Calculated properties

We ran r²SCAN+rVV10 on amorphous Hf56Si29Sc15 oxide (remark: a learned potential made the glass) and found that its phonon entropy at 300 K is 2.19 k_B per atom and its ZPVE is 78.6 meV per atom. When melt-quenched amorphous (B2O3)0.282(SiO2)0.5(CaO)0.218 is calculated with r²SCAN+rVV10 (remark: a learned potential made the glass), the phonon entropy at 300 K is 1.77 k_B per atom and the ZPVE is 109 meV per atom. When melt-quenched amorphous B46Si40C14 (mass density 2.492 g cm⁻³) is calculated with r²SCAN+rVV10 (remark: a learned potential made the glass), the phonon entropy at 300 K is 1.50 k_B per atom and the ZPVE is 94.7 meV per atom. When amorphous Si63B19P10La8 oxide is calculated with r²SCAN+rVV10 (remark: a learned potential made the glass), the phonon entropy at 300 K is 1.82 k_B per atom and the ZPVE is 105 meV per atom. We ran r²SCAN+rVV10 on melt-quenched amorphous (ZrO2)0.742(Y2O3)0.195(Ta2O5)0.063 (remark: a learned potential made the glass) and found that its phonon entropy at 300 K is 2.35 k_B per atom and its ZPVE is 66.2 meV per atom. When amorphous Ta54Si25Zr21 oxide is calculated with r²SCAN+rVV10 (remark: a learned potential made the glass), the phonon entropy at 300 K is 2.25 k_B per atom and the ZPVE is 78.7 meV per atom. We ran r²SCAN+rVV10 on melt-quenched amorphous In2O3–ZnO–Ga2O3 (46.5 mol% In2O3, 42.5 mol% ZnO, 11 mol% Ga2O3) (remark: a learned potential made the glass) and found that its phonon entropy at 300 K is 2.69 k_B per atom and its ZPVE is 60.5 meV per atom. We ran DFT-r2SCAN on amorphous Fe62B33Ni5 (remark: a learned potential made the glass) and found that its phonon entropy at 300 K is 2.62 k_B per atom and its ZPVE is 57.4 meV per atom. We ran r²SCAN+rVV10 on a-HfLaZrAlOxNy (Hf:La:Zr:Al = 49:21:17:13, O:N = 94:6) (remark: a learned potential made the glass) and found that its phonon entropy at 300 K is 2.48 k_B per atom and its ZPVE is 66.7 meV per atom. We ran r²SCAN+rVV10 on melt-quenched amorphous (In2O3)0.471(SiO2)0.294(ZnO)0.235 (remark: a learned potential made the glass) and found that its phonon entropy at 300 K is 2.49 k_B per atom and its ZPVE is 69.9 meV per atom. We ran r²SCAN+rVV10 on melt-quenched amorphous (SnO2)0.883(Ga2O3)0.117 (remark: a learned potential made the glass) and found that its phonon entropy at 300 K is 2.31 k_B per atom and its ZPVE is 69.6 meV per atom. When melt-quenched amorphous (ZnO)0.77(GeO2)0.13(WO3)0.1 is calculated with r²SCAN+rVV10 (remark: a learned potential made the glass), the phonon entropy at 300 K is 2.72 k_B per atom and the ZPVE is 64.0 meV per atom. We ran r²SCAN+rVV10 on melt-quenched amorphous Hf0.87Zr0.13O1.825N0.117 (remark: a learned potential made the glass) and found that its phonon entropy at 300 K is 2.43 k_B per atom and its ZPVE is 67.7 meV per atom. When melt-quenched amorphous Ge34Sb34Se32 (at.%) is calculated with r²SCAN+rVV10 (remark: a learned potential made the glass), the phonon entropy at 300 K is 5.05 k_B per atom and the ZPVE is 24.3 meV per atom. We ran r²SCAN+rVV10 on amorphous Si85B15 oxynitride with 85% N (remark: a learned potential made the glass) and found that its phonon entropy at 300 K is 1.187 k_B per atom and its ZPVE is 115 meV per atom. We ran r²SCAN+rVV10 on melt-quenched amorphous (Al2O3)0.41(Li2O)0.299(SiO2)0.291 (remark: a learned potential made the glass) and found that its phonon entropy at 300 K is 1.74 k_B per atom and its ZPVE is 89.7 meV per atom. When melt-quenched amorphous Ni55Al14B11N20 (at.%) is calculated with DFT-r2SCAN (remark: a learned potential made the glass), the phonon entropy at 300 K is 2.79 k_B per atom and the ZPVE is 59.6 meV per atom. We ran r²SCAN+rVV10 on melt-quenched amorphous (SnO2)0.571(GeO2)0.33(In2O3)0.099 (remark: a learned potential made the glass) and found that its phonon entropy at 300 K is 2.35 k_B per atom and its ZPVE is 71.0 meV per atom. When melt-quenched amorphous O57.14Ga28.57Zn14.29 is calculated with r²SCAN+rVV10 (remark: a learned potential made the glass), the phonon entropy at 300 K is 2.48 k_B per atom and the ZPVE is 67.4 meV per atom. We ran r²SCAN+rVV10 on amorphous Ba45Te55 oxide (remark: a learned potential made the glass) and found that its phonon entropy at 300 K is 3.51 k_B per atom and its ZPVE is 53.1 meV per atom. We ran r²SCAN+rVV10 on amorphous Si63Li25Na12 oxide (remark: a learned potential made the glass) and found that its phonon entropy at 300 K is 1.86 k_B per atom and its ZPVE is 94.9 meV per atom. We ran r²SCAN+rVV10 on a-HfSiAlOxNy (Hf:Si:Al = 55:34:11, O:N = 50:50) (remark: a learned potential made the glass) and found that its phonon entropy at 300 K is 2.03 k_B per atom and its ZPVE is 84.0 meV per atom. We ran DFT-r2SCAN on a-W80Si20 (remark: a learned potential made the glass) and found that its phonon entropy at 300 K is 4.13 k_B per atom and its ZPVE is 32.5 meV per atom. We ran r²SCAN+rVV10 on melt-quenched amorphous (Al2O3)0.59(La2O3)0.41 (remark: a learned potential made the glass) and found that its phonon entropy at 300 K is 2.27 k_B per atom and its ZPVE is 74.3 meV per atom.